Computed values

At the r²SCAN level, PtSc3Si3 [Pnma, no. 62] shows a cell volume V of 481.6 Å³, a number of atoms in the cell of 28 and a volume per atom of 17.20 Å³.
At the r²SCAN level, Al8NiCu3 [Pm-3m, no. 221] shows a cell volume V of 186.3 Å³ and a number of formula units Z of 1.
According to r²SCAN+rVV10, SnCsF3 [P213, no. 198] has a unit cell volume (Z = 4) of 514.2 Å³.
According to r²SCAN, Cd2CN2F2 [P2/m, no. 10] has a cell volume of 103.5 Å³ and a number of formula units Z of 1.
At the r²SCAN level, GaSiO3 [P-31m, no. 162] shows a unit cell volume of 114.7 Å³, a number of atoms in the cell of 10 and a volume per atom of 11.47 Å³.
At the GGA-PBEsol level, MoCoSi4 [Cmmm, no. 65] shows a volume of the unit cell (Z = 2) of 152.2 Å³.
At the r²SCAN+rVV10 level, Al2BaSi2 [Pnma, no. 62] shows a unit-cell volume of 464.6 Å³, a number of atoms in the cell of 20 and a volume per atom of 23.23 Å³.
According to r²SCAN, CuGd3O6 [P-1, no. 2] has a unit cell volume of 133.6 Å³ and a number of formula units Z of 1.
At the GGA-PBE level, Hf2Ge2TeO [P4mm, no. 99] shows a volume of the unit cell (Z = 1) of 111.6 Å³ and a volume per atom of 18.59 Å³.
According to HSE, Be2HgCd2Se5 [R3m, no. 160] has a conventional cell volume (hexagonal axes) of 721.4 Å³ and a number of atoms in the cell of 30.
At the HSE level, KCu2AsO4 [I222] shows a cell volume (Z = 2) of 233.6 Å³ and a volume per atom of 14.60 Å³.
According to r²SCAN, Cd2Sn2AsP2Sb [C2] has a volume of the unit cell (16 atoms) of 453.8 Å³ and a volume per atom of 28.36 Å³.
According to GGA-PBEsol, Zn2Mg2CdSeTe4 [Cm, no. 8] has a unit-cell volume of 1200 Å³ and a number of formula units Z of 4.
According to r²SCAN, Cd2Mg2KAs3 [P-4m2, no. 115] has a cell volume V (Z = 1) of 207.5 Å³.
At the GGA-PBEsol level, ZrSc4P5 [P63/mmc, no. 194] shows a conventional cell volume (20 atoms) of 360.4 Å³.
According to r²SCAN+rVV10, (HCl)(AsCl4)(Cl2)Cl [P-1] has a volume of the conventional unit cell of 528.6 Å³ and a number of atoms in the cell of 20.